tetragonal SnSbTe (P4/nmm, #129) / r2SCAN / average C_abs/V of a small sphere in water (λ = 700–1350 nm) 2.4 μm² per μm³ / average C_abs/V of a small sphere in water (λ = 400–700 nm) 8.4 μm² per μm³
NiAs-type IrSn / r2SCAN / average C_abs/V of a small sphere in water (λ = 700–1350 nm) 6.6 μm² per μm³ / average C_abs/V of a small sphere in water (λ = 400–700 nm) 19.7 μm² per μm³
cubic TiMoRe2 (Fm-3m, #225), wavelength: 633, thickness: 10 / PBE / average C_abs/V of a small sphere in water (λ = 700–1350 nm) 3.0 μm² per μm³ / ⟨ε_2^inter⟩ (λ = 800–2500 nm) 68.2
orthorhombic ScZr3Ni2 (Pmc21, #26) / r2SCAN / average C_abs/V of a small sphere in water (λ = 700–1350 nm) 4.6 μm² per μm³ / average C_abs/V of a small sphere in water (λ = 400–700 nm) 12.0 μm² per μm³